compound & space group & functional & modulus of rigidity (G) [GPa] & modulus of elasticity in tension [GPa] \\
\hline
Ca3N2 & Ia-3 & r²SCAN & 36 & 93 \\